## HgCd3Te4 (P-43m, #215), Va(Cd), in the growth limit that most favours this defect
r2SCAN+rVV10 with HSE06 band edges results
remark: further charges may be stable
defect formation energy at mid-gap: 1.13 eV

## Bi2Ge2Se5 (P-3m1, #164), Va(Se), 2d (1/3, 2/3, z) with z = 0.41, growth limit where the defect's ΔHf is lowest
r2SCAN+rVV10 with HSE06 band edges results
remark: further charges may be stable; By its imaginary polar vibration the perfect crystal would distort at 0 K, and these numbers are for the undistorted form
defect formation energy at mid-gap: 0.86 eV

## BaZrO3 (I4/mcm), O vacancy, site 4a at 0 0 0.25, in the growth that favours it most
r2SCAN with HSE06 band edges results
remark: further charges may be stable
defect formation energy at mid-gap: -1.89 eV

## AgTaO3 (R-3c), interstitial Ta, in equilibrium with the phases into which the crystal would decompose
r2SCAN with HSE06 band edges results
defect formation energy at mid-gap: 6.34 eV

## Y3CuSiS7 (P63, #173), Mg(Y), in the growth limit that most favours this defect
r2SCAN with HSE06 band edges results
remark: further charges may be stable
defect formation energy at mid-gap: 0.70 eV

## Sm2CoScO6 (#14), antisite scandium on the samarium sublattice, at the allowed chemical potentials that minimize its formation energy
r2SCAN with HSE06 band edges results
defect formation energy at mid-gap: 0.96 eV

## Sr2PO3N (Pnma, #62), O(i), in the growth limit that most favours this defect
r2SCAN with HSE06 band edges results
defect formation energy at mid-gap: 3.60 eV

## Ba3S4I2 (C2/c), Ba vacancy, site 4e at 0 0.18 0.25, in equilibrium with the phases into which the crystal would decompose
r2SCAN+rVV10 with HSE06 band edges results
remark: further charges may be stable
defect formation energy at mid-gap: 0.83 eV

## orthorhombic MgGeN2 (Pna21, #33), Sb(Ge), in the growth limit that most favours this defect
r2SCAN with HSE06 band edges results
defect formation energy at mid-gap: 2.04 eV

## TlNdS2 (R-3m, #166), S(i), in the growth limit that most favours this defect
r2SCAN+rVV10 with HSE06 band edges results
remark: further charges may be stable
defect formation energy at mid-gap: 1.34 eV

## NZP-type SrZr4(PO4)6, Va(Sr), in the growth limit that most favours this defect
r2SCAN with HSE06 band edges results
remark: further charges may be stable
defect formation energy at mid-gap: -0.63 eV

## Ag3NbSe2S2 (Cmm2, #35), Cr(Nb), in the growth limit that most favours this defect
r2SCAN+rVV10 with HSE06 band edges results
remark: further charges may be stable
defect formation energy at mid-gap: 1.41 eV

## double perovskite Sr2MgMoO6 (I4/m, #87), Va(Mg), in the growth limit that most favours this defect
r2SCAN with HSE06 band edges results
remark: further charges may be stable
defect formation energy at mid-gap: 2.48 eV

## ScSbSe3 (P21/m), Sn on Sb's site, in the growth that favours it most
r2SCAN+rVV10 with HSE06 band edges results
defect formation energy at mid-gap: -0.18 eV

## KNa2O(OH) (I4mm, #107), F(O), 2a site (0, 0, 0.36), most favorable growth conditions for the defect
r2SCAN with HSE06 band edges results
defect formation energy at mid-gap: 0.03 eV

## orthorhombic LaYO3 (Pnma, #62), Mg(La), in the growth limit that most favours this defect
r2SCAN with HSE06 band edges results
remark: further charges may be stable
defect formation energy at mid-gap: 0.12 eV

## La3ZnAlS7 (P63, #173), Mg(Al), in the growth limit that most favours this defect
r2SCAN with HSE06 band edges results
defect formation energy at mid-gap: 0.80 eV

## BaSb2B2O7 (#155), samarium-for-antimony substitution, at the allowed chemical potentials that minimize its formation energy
r2SCAN with HSE06 band edges results
defect formation energy at mid-gap: 2.57 eV